In3GaSb4 in I-42m, interstitial Se
functional: the study of a defect (r²SCAN+rVV10, against HSE06's band edges)
defect formation energy for a midgap Fermi level, minimized over the allowed atomic chemical potentials: 2.05 eV
formation energy of the interstitial with the Fermi level at midgap, referenced to the pure element: 1.11 eV

MgB9N in R-3m, Mn on B's site
functional: the study of a defect (r²SCAN, against HSE06's band edges)
defect formation energy for a midgap Fermi level, minimized over the allowed atomic chemical potentials: 4.59 eV
defect formation energy at mid-gap on the lowest-energy site under the most favorable growth conditions: 4.59 eV

GaSBr in Pca21, P on S's site
functional: the study of a defect (r²SCAN+rVV10, against HSE06's band edges)
defect formation energy for a midgap Fermi level, minimized over the allowed atomic chemical potentials: 0.89 eV

orthorhombic Al6As4S3 in Cmc2_1, Ge_As
functional: the study of a defect (r²SCAN+rVV10, against HSE06's band edges, with one trapped carrier's self-interaction removed)
defect formation energy for a midgap Fermi level, minimized over the allowed atomic chemical potentials: 0.68 eV

monoclinic ordered Ga0.75Al0.25N in Cm, Cd_Al
functional: the study of a defect (r²SCAN, against HSE06's band edges, with one trapped carrier's self-interaction removed)
defect formation energy for a midgap Fermi level, minimized over the allowed atomic chemical potentials: 2.99 eV

monoclinic Ag2ZrTe3 in C2/m, H_i
functional: the study of a defect (r²SCAN+rVV10, against HSE06's band edges)
defect formation energy for a midgap Fermi level, minimized over the allowed atomic chemical potentials: 1.52 eV

monoclinic Ca3Pb2SnTe6 in C2/m, H_i
functional: the study of a defect (r²SCAN+rVV10, against HSE06's band edges)
defect formation energy for a midgap Fermi level, minimized over the allowed atomic chemical potentials: 1.64 eV

Ca3SbBO3 in P63/mmc, interstitial Cu
functional: the study of a defect (r²SCAN, against HSE06's band edges)
defect formation energy for a midgap Fermi level, minimized over the allowed atomic chemical potentials: 2.10 eV
formation energy of the interstitial with the Fermi level at midgap, referenced to the pure element: 2.10 eV

zircon-type ScVO4 in I4_1/amd, Mg_Sc
functional: the study of a defect (r²SCAN, against HSE06's band edges, with one trapped carrier's self-interaction removed)
defect formation energy for a midgap Fermi level, minimized over the allowed atomic chemical potentials: 1.07 eV

tetragonal ordered Cd0.5Zn0.5S in P-4m2, As_S
functional: the study of a defect (r²SCAN, against HSE06's band edges, with one trapped carrier's self-interaction removed)
defect formation energy for a midgap Fermi level, minimized over the allowed atomic chemical potentials: 1.18 eV

monoclinic Zn3TeS2 in Cc, Rh_Zn
functional: the study of a defect (r²SCAN, against HSE06's band edges)
defect formation energy for a midgap Fermi level, minimized over the allowed atomic chemical potentials: 1.94 eV

tetragonal Zr2TiO6 in P4_2/mnm, Fe_Zr
functional: the study of a defect (r²SCAN, against HSE06's band edges)
defect formation energy for a midgap Fermi level, minimized over the allowed atomic chemical potentials: 0.37 eV

monoclinic Sn3O4 in P2_1/c, Cr_Sn
functional: the study of a defect (r²SCAN+rVV10, against HSE06's band edges)
defect formation energy for a midgap Fermi level, minimized over the allowed atomic chemical potentials: 0.96 eV